Calculations on Au₂AgPd₂Sn [P4̄m2] with r²SCAN yield a volume of the conventional unit cell of 120.1 Å³ and a number of atoms in the cell of 6.